Calculated properties

Within Meep, on r²SCAN with the gap of HSE06, MgCd2ZnTe4 [I-42m] is found to have a WGP extinction ratio at λ = 193 nm of 25.0 dB and a wire-grid pass-axis transmission (193 nm) of 30 %.